Calculated properties

| Formula | Symmetry | System | Functional | Result |
|---|---|---|---|---|
| W0.95Pt0.05Se2 | P63/mmc | random alloy | r²SCAN+rVV10 | enthalpy of mixing 25.9 meV/atom; mixing enthalpy interaction parameter 1.634 eV per shared site; spin magnetisation per atom 0.00 μB/atom; mass per unit volume 9.08 g/cm³; excess volume relative to Vegard's law 0.8 % |
| GdTi0.375Ga0.625O3 | Pnma | random alloy | r²SCAN+U | enthalpy of mixing 4.7 meV/atom; mixing enthalpy interaction parameter 0.099 eV per shared site; spin magnetisation per atom 1.32 μB/atom; mass per unit volume 7.72 g/cm³; excess volume relative to Vegard's law 0.2 % |
| Y5Ge2.25In0.75 | P63/mcm, hexagonal | disordered solid solution | DFT-r2SCAN | enthalpy of mixing 8.6 meV/atom; mixing enthalpy interaction parameter 0.123 eV per shared site; mass per unit volume 5.49 g/cm³; excess volume relative to Vegard's law 0.2 % |
| SrZnAs0.233Sb0.767F | P4/nmm, tetragonal | disordered solid solution | DFT-r2SCAN | enthalpy of mixing 5.1 meV/atom; mixing enthalpy interaction parameter 0.114 eV per shared site; mass per unit volume 5.53 g/cm³; excess volume relative to Vegard's law 0.2 % |
| Cu0.25Ag0.75CrSe2 | R3m, rhombohedral | disordered solid solution | DFT-r2SCAN | enthalpy of mixing 13.1 meV/atom; mixing enthalpy interaction parameter 0.280 eV per shared site; spin magnetisation per atom 0.00 μB/atom; mass per unit volume 6.15 g/cm³; excess volume relative to Vegard's law 0.2 % |
| ZnSnSbP | I-42d, tetragonal | disordered solid solution | r²SCAN+rVV10 | enthalpy of mixing 40.9 meV/atom; mixing enthalpy interaction parameter 0.328 eV per shared site; mass per unit volume 5.29 g/cm³; excess volume relative to Vegard's law -0.2 % |
| Zn2MoO4(Se0.5Te0.5O3) | P21, monoclinic | disordered solid solution | DFT-r2SCAN | enthalpy of mixing -0.7 meV/atom; mixing enthalpy interaction parameter -0.030 eV per shared site; mass per unit volume 4.75 g/cm³; excess volume relative to Vegard's law -0.1 % |
| La0.25Y0.75AgSb2 | P4/nmm, tetragonal | disordered solid solution | r²SCAN+rVV10 | enthalpy of mixing 4.4 meV/atom; mixing enthalpy interaction parameter 0.094 eV per shared site; mass per unit volume 7.59 g/cm³; excess volume relative to Vegard's law 0.1 % |
| GeSnS (Ge fraction 0.375) | Pnma, orthorhombic | disordered solid solution | r²SCAN+rVV10 | enthalpy of mixing 6.1 meV/atom; mixing enthalpy interaction parameter 0.052 eV per shared site; mass per unit volume 4.75 g/cm³; excess volume relative to Vegard's law 0.6 % |
| Ni2.25Ag0.75Pt | Pm-3m, cubic | disordered solid solution | DFT-r2SCAN | enthalpy of mixing 121.5 meV/atom; mixing enthalpy interaction parameter 0.864 eV per shared site; spin magnetisation per atom 0.55 μB/atom; mass per unit volume 12.85 g/cm³; excess volume relative to Vegard's law 1.6 % |
| Ti2Ga0.25Sn0.75C | P63/mmc, hexagonal | disordered solid solution | DFT-r2SCAN | enthalpy of mixing -13.5 meV/atom; mixing enthalpy interaction parameter -0.289 eV per shared site; mass per unit volume 6.11 g/cm³; excess volume relative to Vegard's law -0.1 % |
| Cu2CdGeTeSe3 | I-42m, tetragonal | disordered solid solution | r²SCAN+rVV10 | enthalpy of mixing 10.7 meV/atom; mixing enthalpy interaction parameter 0.115 eV per shared site; mass per unit volume 5.84 g/cm³; excess volume relative to Vegard's law 0.0 % |
| Ba(Y0.25La0.75)2PdO5 | P4/mbm, tetragonal | disordered solid solution | DFT-r2SCAN | enthalpy of mixing 8.6 meV/atom; mixing enthalpy interaction parameter 0.207 eV per shared site; mass per unit volume 6.99 g/cm³; excess volume relative to Vegard's law 0.2 % |
| Pb0.491Ca0.509S | Fm-3m, cubic | disordered solid solution | r²SCAN+rVV10 | enthalpy of mixing 18.6 meV/atom; mixing enthalpy interaction parameter 0.149 eV per shared site; mass per unit volume 5.20 g/cm³; excess volume relative to Vegard's law 0.7 % |